First-principles data

1. tetragonal NbAs (space group I4₁md): GGA-PBEsol volume of the unit cell (Z = 4) 137.1 Å³
2. hexagonal BiAgBa₂Te (space group P6₃/mmc): r²SCAN+rVV10 volume of the unit cell (10 atoms) 368.6 Å³